Task: estimate the DFT-r2SCAN result for Ba4Pd3Ag in Pmm2.
Answer: Bader partial charge averaged over Ba sites 1.15 e, Bader partial charge averaged over Pd sites -1.22 e and Bader partial charge averaged over Ag sites -0.93 e

Task: estimate the DFT-r2SCAN result for monoclinic IrSiS in P21/c.
Answer: lowest zone-center optical phonon frequency (negative if imaginary) 118.6 cm⁻¹, directionally averaged lattice thermal conductivity κ_L at 300 K 30.22 W m-1 K-1 and lattice thermal conductivity (κ_xx + κ_yy + κ_zz)/3 at 300 K with one isotope per element 30.58 W m-1 K-1

Q: What does DFT-r2SCAN give for orthorhombic SrCa2Rh in Pnma?
A: The electric field gradient V_zz at Sr is -4.59 ×10²¹ V/m², the Sr-site field-gradient asymmetry parameter is 0.98, the Sr NQCC (absolute value) is 33.8 MHz, the frequency of the uppermost Sr NQR line is 5.17 MHz, the electric field gradient V_zz at Ca is 2.70 ×10²¹ V/m² and the Ca-site field-gradient asymmetry parameter is 0.32.

Task: estimate the DFT-r2SCAN result for HoV6Sn6 in P6/mmm.
Answer: V–V nearest-neighbor distance 2.73 Å, nearest-neighbour V–Sn distance 2.78 Å and nearest-neighbour Ho–Sn distance 3.03 Å

Task: estimate the DFT-r2SCAN result for 4H-SiC.
Answer: orientationally averaged static dielectric constant ε(0) 10.0, mean polar phonon frequency 121 meV and mean phonon energy 75 meV
As measured, it has a static permittivity of 10 (4H).

Q: What does DFT-r2SCAN give for a neutral Cu vacancy in lautite (CuAsS) in Pnma (Cu-rich)?
A: The unrelaxed E_form is 0.49 eV and the net magnetic moment change Δμ is 0.0 Bohr magnetons.

Q: What does MACE-MPA-0 (machine-learned potential) give for rhombohedral BSiAsN4 in R3?
A: The G_VRH is 40.09 GPa, the Young's modulus E in the Hill approximation is 108.6 GPa, the elastic stiffness constant C11 is 246.4 GPa, the elastic stiffness constant C12 is 85.48 GPa, the elastic stiffness constant C13 is 66.00 GPa and the elastic stiffness constant C33 is 198.0 GPa.

Task: estimate the r2SCAN+rVV10 result for monoclinic VSb2Se4 in C2/m.
Answer: unsigned on-site spin magnetic moment (V, w/ SOC) 2.47 Bohr magnetons and total spin magnetic moment with spin-orbit coupling 2.99 μB per formula unit

Task: estimate the DFT-r2SCAN result for tetragonal YPtIn5 in P4/mmm.
Answer: B_0 76 GPa

Q: What does DFT-PBEsol give for MnRu4Pb3 in I4/mmm?
A: The ρ is 13.53 g/cc, the avg. NN distance r_NN is 2.752 Å, the a-axis lattice constant is 4.551 Å, the c-axis lattice parameter is 12.81 Å and the average Pb-site bond length (first coordination sphere) is 2.936 Å.

Q: What does HSE06 + SOC give for p-type carriers in half-Heusler LiZnSb?
A: The maximum S²σ/τ at 300 K is 4.4 ×10¹⁰ W/(m K² s), the maximum S²σ/τ at 600 K is 15 ×10¹⁰ W/(m K² s) and the maximum S²σ/τ at 900 K is 32 ×10¹⁰ W/(m K² s).

Task: estimate the r2SCAN+rVV10 result for triclinic C12H10N2O5 in P-1.
Answer: calculated band gap E_g 2.52 eV